Calculated properties

crystal, symmetry, system, functional, remark, result, experimental value
Y5Co2Si, I4/mcm, -, DFT (r2SCAN), -, logarithmic volume derivative of the magnetic moment 1.83; bulk modulus B 62.5 GPa, -
Ge2Se5Sr2, P2_1/c, "Cl-for-Se substitution (ClSe), site 4e at 0.32 0.51 0.29, in the growth that favours it most", r²SCAN+rVV10 with HSE06 band edges, further charges may be stable, formation energy with the Fermi level at midgap 0.24 eV, -
FrK2Po4Ta, I-42m, -, r²SCAN+rVV10, "One compound that might be among its lowest competing phases, Ta21Po13 (structure by analogy, space group P6mm, with 136 atoms in its primitive cell), went uncalculated, so the energy above the hull may be too low", energy above the convex hull 27 meV per atom, -
N3Sr2V, C2/c, Mo-for-vanadium substitution (Mo_V), r²SCAN with HSE06 band edges, further charges may be stable, trap level E_t − E_v (+1/0) 2.36 eV, -
HfN2TeTh, P2_1/m, -, DFT (r2SCAN), -, volume 21.3 Å³ per atom, -
FeO4Y, I4_1/amd, at 600 K, r²SCAN+U, -, phonon thermal conductivity (κ_ph) 3.9 W m-1 K-1; lattice thermal conductivity without isotope scattering 3.9 W m-1 K-1; lattice thermal conductivity of a polycrystal with 100 nm grains 3.3 W m-1 K-1; lattice thermal diffusivity α_L 1.3 mm²/s; C_V per unit volume 2.91 MJ/(m³ K); mode-heat-capacity-weighted average anharmonic linewidth as a percentage of frequency 4.9, -
Y4MgAg5, P4/mmm, -, DFT (r2SCAN), -, volume 22.8 Å³ per atom, -
film of NbC (100) on monoclinic HfZrO4 (001) [ferroelectric hafnia (100)], -, -, r²SCAN+rVV10, -, shortest distance across the interface 2.10 Å; interface dipole Δ -0.82 eV, -
IrS2Br, R-3m, -, DFT (r2SCAN), -, volume 20.6 Å³ per atom, -
AlGaN2, P4/mmm, "+2% biaxial strain in the (100) plane, other dimensions held", PET-MAD-S 1.6 (machine-learned potential), -, energy difference ΔE with respect to the unstrained lattice 14.27 meV per atom; mean in-plane normal stress in the tension-positive convention 12.49 GPa, -
Zr3FeN, Cmcm, -, DFT (r2SCAN), -, electronic DOS at the Fermi energy 0.68 per eV per atom, -
GeSeTe, Immm, -, r²SCAN+SOC, "The undoped crystal's own electrons and holes change the coefficient by 10 μV/K or more up to 10²¹ per cm³ at 300 K, up to 10²¹ at 600 K and up to 10²¹ at 900 K, and the second set's often at heavier doping and lower temperature too. Those values hang on the overlap, and on giving electrons and holes the same relaxation time. r2SCAN can close a real gap", Seebeck tensor component S_cc at room temperature without doping -11 uV/K; Seebeck tensor component S_cc at 600 K without doping -31 uV/K; Seebeck tensor component S_cc at 900 K without doping -54 uV/K, -
CeYO2Se, Cm, -, DFT (r2SCAN), -, separation of the two highest valence bands in the VBM spin channel 1.99 eV; magnitude of the VBM offset between spin channels 2.06 eV, -
Cu3S3SeV, R3m, "(02-21)-oriented surface, 3 Cu termination above S, from the bulk band edges", hybrid DFT (HSE06), -, CBM depth below vacuum 4.75 eV, -
HfIr2Zn, Fm-3m, -, SCAN, -, volume 15.0 Å³ per atom, -
cesium manganese trichloride (CsMnCl3), Pm-3m, -3% biaxial strain in the (001) plane, DFT (PBEsol), -, D_calc 4.038 g/cc; mean nearest-neighbor separation 2.657 Å; shortest Cl nearest-neighbour distance 2.428 Å; longest center-to-vertex distance in the Cl coordination polyhedron 2.564 Å; perpendicular strain ε_⊥ along the (001) normal 2.429 %, "unstrained CsMnCl3 (CsMnCl3 I (rhombohedral, 9-layer), R-3m): density = 3.49 g/cm³ (X-ray density)"
BiGeLa4S2, P2/m, -, r²SCAN+rVV10, "metallic, and in good metals electrons carry most of the heat", B/G ratio 1.76; speed of sound (longitudinal) 4.30 km s⁻¹; shear wave velocity 2.45 km s⁻¹; average elastic wave velocity v_m 2.72 km s⁻¹; Debye temp. 262 K; amorphous limit of the lattice thermal conductivity 0.54 W m-1 K-1, -
Ru2TaTi, Cmcm, -, PET-OMat-S (machine-learned potential), without LO-TO splitting, maximum zone-center phonon frequency (no LO-TO splitting) 249 1/cm, -
AgPdZn14, P4/mmm, -, DFT (r2SCAN), -, elastic tensor component C11 139 GPa; elastic tensor component C12 79.3 GPa; elastic tensor component C13 84.1 GPa; elastic tensor component C33 139 GPa; elastic tensor component C44 18.1 GPa; elastic tensor component C66 28.6 GPa, -
VxW1−xB (x = 0.233), Cmcm, statistically disordered mixed crystal, DFT (r2SCAN), -, mixing energy -28.1 meV per atom; ΔH_mix/[x(1 − x)] -0.315 eV per shared site; D_calc 13.52 g/cc; volume in excess of the Vegard's law prediction 0.4 %, -
film of Ag2SiO3 (010) on Na2S (110), -, -, r²SCAN+rVV10, -, interface separation energy 1.12 J m⁻²; shortest distance across the interface 2.13 Å; interface dipole Δ 1.57 eV, -
ZrNb5Ir2, P-4m2, -, AM05, doubtful: it includes the strain energy of another functional's geometry, ΔH_f -0.42 eV/atom, -
θ-aluminium oxide, C2/m, p-type transport, HSE06+SOC, -, Seebeck coefficient at room temperature and a carrier concentration of 1e+18 cm⁻³ 666 uV/K; Seebeck coefficient at room temperature and a carrier concentration of 1e+19 cm⁻³ 467 uV/K; Seebeck coefficient at room temperature and a carrier concentration of 1e+20 cm⁻³ 270 uV/K; Seebeck coefficient at room temperature and a carrier concentration of 1e+21 cm⁻³ 96 uV/K, -
rhombohedral barium titanium oxide, -, Ru-for-Ti substitution (RuTi), r²SCAN with HSE06 band edges, further charges may be stable, trap depth E_c − E_t (+4/+3) 3.50 eV; trap depth E_c − E_t (+3/+2) 3.27 eV; trap level E_t − E_v (+2/+1) 0.89 eV; trap depth E_c − E_t (+2/+1) 3.07 eV, -
sinoite (disilicon dinitride oxide), -, antisite O on the N sublattice (ON), PBE0, some electrons of O_N(-3) may be the host's own, trap level E_t − E_v (−1/−3) 6.59 eV, -
As2GeO8Sr, C2/m, -, mTASK, -, "calculated direct gap E_g,dir 5.172 eV", -
Bi3Mg4Na, R-3m, -, r²SCAN+rVV10, -, energy above the convex hull 0.0 meV per atom; atomization energy per atom 2.39 eV/atom; D_calc 5.27 g/cc; formation energy with SOC -0.365 eV/atom, -
Au5Ca6In, Cmmm, -, DFT (r2SCAN), -, calculated band gap including spin-orbit coupling 0.00 eV, -
Ca3La3Si4, Amm2, -, DFT (r2SCAN), -, elastic tensor component C44 33.6 GPa; elastic tensor component C55 40.5 GPa; elastic tensor component C66 48.2 GPa, -
lithium metaarsenate (LiAsO3), C2/c, at 300 K, DFT (r2SCAN), -, median v_g of heat-carrying phonons 2.9 km s⁻¹, -
F6OSn4, P2_12_12_1, -, DFT (r2SCAN), -, elastic tensor component C11 26.1 GPa; elastic tensor component C12 10.7 GPa; elastic tensor component C13 7.5 GPa; elastic tensor component C22 21.4 GPa; elastic tensor component C23 4.0 GPa; elastic tensor component C33 27.6 GPa, -
In3LiSc3Si2, P-62m, -, DFT (PBEsol), -, lowest zone-centre optic mode frequency (negative when imaginary) 96.18 1/cm; basal-plane resistivity due to electron-phonon scattering at room temperature 39.24 μΩ cm; phonon resistivity ρ_ph parallel to c at room temperature 34.94 μΩ cm; total EPC strength λ 0.372; electronic mean free path at room temperature 5.359 nm, -